With G0W0+BSE, we obtain for C$_{16}$H$_{11}$IO (space group P1) a binding energy of the lowest zero-momentum exciton of 1.723 eV and a first bright exciton energy E$_X$ of 3.393 eV.
Calculations on AlSiP (space group P3m1) with r²SCAN yield a phonon free energy at 50 K of 59 meV atom⁻¹, a phonon free energy at 100 K of 57 meV atom⁻¹, a phonon free energy at 200 K of 49 meV atom⁻¹, a phonon free energy at 298 K of 32 meV atom⁻¹, a phonon free energy at 600 K of -57 meV atom⁻¹ and a phonon free energy at 1000 K of -231 meV atom⁻¹.
With r²SCAN+rVV10, we obtain for Ti$_2$GaN(0001) deposited on FeAl$_3$Si$_2$(001) an ideal work of separation of 4.06 J/m^2, a shortest interatomic distance across the interface of 2.47 Å and a ΔΦ (Ti$_2$GaN relative to FeAl$_3$Si$_2$) of 0.15 eV.
With HSE06, we obtain for a neutral Sc monovacancy (VSc) in Ba$_3$Sc$_2$TaO$_9$ (space group P$\bar{3}$m1) (periodic cell with 30 atoms) a D(E) averaged from about 0.4 eV below to about 0.4 eV above E$_F$ of 0.586 states/eV per atom.
With GFN1-xTB (tight binding), we obtain for In$_2$AlP$_2$As (space group I$\bar{4}$m2) a bulk elastic modulus of 66 GPa.
Calculations on C$_{11}$H$_{11}$BrO$_2$S (space group Cc) with r²SCAN+rVV10 yield an E$_{hull}$ of 218 meV atom⁻¹, a cohesion energy of 4.79 eV atom⁻¹ and a volumetric mass density of 1.76 g/cm^3.
With r²SCAN with the gap of HSE06, with independent particles, we obtain for La$_2$IrO$_6$ (space group P2$_1$/c) an optical constant k of the film at 248 nm of 0.25 and a n (film, λ = 248 nm) of 1.78.
With r²SCAN+rVV10, we obtain for C$_8$H$_{10}$Li$_4$O$_{13}$ (space group C222$_1$) an elastic constant C$_{11}$ of 83.6 GPa, an elastic constant C$_{12}$ of 37.5 GPa, an elastic constant C$_{13}$ of 21.5 GPa, an elastic constant C$_{22}$ of 67.1 GPa, an elastic constant C$_{23}$ of 19.6 GPa and an elastic constant C$_{33}$ of 34.2 GPa.
With r²SCAN+U, we obtain for Ag$_7$NiF$_{12}$ (space group R$\bar{3}$) a bulk elastic modulus of 23 GPa.
With r²SCAN with HSE06 band edges, we obtain for H at an interstitial site ($\mathrm{H_{i}}$) in ZnBe$_3$Te$_4$ (space group P$\bar{4}$3m) (growth conditions giving the lowest defect formation energy) an E$_f$(q = +1, E$_F$ = E$_{VBM}$) of 1.48 eV and an E$_f$(q = -1, E$_F$ = E$_{VBM}$) of 2.98 eV.
With r²SCAN+rVV10 with HSE06 band edges, we obtain for I incorporated on the Se sublattice (ISe) in PdSe$_2$ (space group P2$_1$/c) a trap level E$_t$ − E$_v$ (+/0) of 0.46 eV, a trap depth E$_c$ − E$_t$ (+/0) of 0.57 eV, a trap level E$_t$ − E$_v$ (0/−) of 0.82 eV and a trap depth E$_c$ − E$_t$ (0/−) of 0.22 eV.
With r²SCAN, we obtain for Hf3Ru2Pt (space group P4/mmm) a bulk elastic modulus of 201 GPa.
With r²SCAN+rVV10, we obtain for TlBa6Te2I3 (space group C2/m) an average volume of thallium atoms by Bader partitioning of 61.9 Å^3, an average volume of barium atoms by Bader partitioning of 31.7 Å^3, an average volume of tellurium atoms by Bader partitioning of 56.0 Å^3 and an average volume of iodine atoms by Bader partitioning of 55.6 Å^3.
Calculations on Y2In (space group P63/mmc) (-1.2% uniaxial strain along [1-100]) with HSE06 (remark: without LO-TO splitting) yield a highest phonon wavenumber at q = 0 (without LO–TO splitting) of 172 cm-1.
Calculations on NiGe(001)/NaInS$_2$(10$\bar{1}$4) with r²SCAN+rVV10 with HSE06 band edges (remark: this method failed a lab check: a barrier's change between two metals on one substrate) yield an electron injection barrier of 0.500 eV and a hole injection barrier of 2.30 eV.
With r²SCAN, we obtain for FeNiPd$_6$ (space group P4/mmm) an average volume of iron atoms by Bader partitioning of 10.6 Å^3, an average volume of nickel atoms by Bader partitioning of 11.3 Å^3 and an average volume of palladium atoms by Bader partitioning of 15.4 Å^3.
With r²SCAN, we obtain for RhNb3S6 (space group P-1) a real part of the dielectric function at 633 nm of 3.2 and an imaginary part of the dielectric constant at a wavelength of 633 nm of 13.
With PET-MAD-S 1.6 (machine-learned potential), we obtain for SnHg2Zn2Te5 (space group R3m) a VRH shear modulus G of 11.02 GPa, a modulus of elasticity (Hill average) of 30.10 GPa, a C11 of 56.19 GPa, a C12 of 27.09 GPa, a C13 of 25.54 GPa and a C33 of 69.13 GPa.
Calculations on SnCl$_4$ (space group I$\bar{4}$2m) with HSE06+BSE yield a binding energy of the lowest zero-momentum exciton of 2.226 eV, a first bright exciton energy E$_X$ of 3.327 eV and a BSE refractive index at 589 nm of 1.778.
Calculations on K$_3$(CO$_3$)$_2$ (space group Pnnm) with r²SCAN yield an electron occupation of the 3p subshell per potassium atom of 6.0, a DOS-weighted average of E − E$_F$ over occupied K 3p states of -12.09 eV, an electron occupation of the 2p subshell per carbon atom of 1.3, a DOS-weighted average of E − E$_F$ over occupied C 2p states of -6.03 eV, an electron occupation of the 2p subshell per oxygen atom of 4.8 and a DOS-weighted average of E − E$_F$ over occupied O 2p states of -3.22 eV.
With r²SCAN, we obtain for CeFe9Si4 (space group I4/mcm, No. 140) a ⟨q$_{Bader}$⟩(Ce) of 1.55 e, a ⟨q$_{Bader}$⟩(Fe) of 0.00 e and a ⟨q$_{Bader}$⟩(Si) of -0.39 e.
Calculations on Ir7Sn4B3 (space group P63/m) with r²SCAN yield a reflectivity at 450 nm of 43 %, a reflectivity at 550 nm of 47 %, a reflectivity at 633 nm of 48 % and a reflectivity at 650 nm of 50 %.
With r²SCAN, we obtain for monoclinic Nd$_2$Ti$_2$O$_7$ (space group P2$_1$) an elastic constant C$_{46}$ of 1.2 GPa.
Calculations on interstitial N ($\mathrm{N_{i}}$) in Ti$_4$GeN$_2$ (space group Cmcm) with r²SCAN yield a binding energy E$_b$ of one inserted N atom of -0.04 eV, a V(host + one N atom) − V(host) of 9.5 Å^3 and a change in total magnetization of the cell upon insertion of one N atom of 0.00 Bohr magnetons.